DFT results

We ran r²SCAN on Cs2LaGdO4 [#164] and found that its mean atomic volume is 20.1 A^3/atom.

We ran MACE-MPA-0 (machine-learned potential) on ordered Ga0.25Sc0.25In0.5N [#8] (-2% (100) biaxial strain) and found that its mean atomic volume is 11.5 A^3/atom.

We ran vdW-DF-cx on HgTl2O [R3m] and found that its mean atomic volume is 23.7 A^3/atom.

When Y3MgNi14 [R3m] is calculated with r²SCAN, the mean atomic volume is 13.5 A^3/atom.

When vacancy-ordered double perovskite cesium tellurium iodide is calculated with optB88-vdW, the mean atomic volume is 44.9 A^3/atom.

When AgTi4S8 [#166] is calculated with r²SCAN, the mean atomic volume is 20.6 A^3/atom.

When ScAgHfS4 [#74] is calculated with PBEsol, the mean atomic volume is 21.2 A^3/atom.

We ran SG4 on InB4NP4 [R3m] and found that its mean atomic volume is 12.3 A^3/atom.

We ran r²SCAN+rVV10 on Bi2CrV2WO14 [#2] and found that its mean atomic volume is 12.6 A^3/atom.

When K2NaNiF6 [#139] is calculated with r²SCAN+U, the mean atomic volume is 13.6 A^3/atom.

When CdInSnMoO6 [#146] is calculated with r²SCAN+U, the mean atomic volume is 12.5 A^3/atom.

We ran r²SCAN+U on CuCr3(PO4)4 [#6] and found that its mean atomic volume is 10.7 A^3/atom.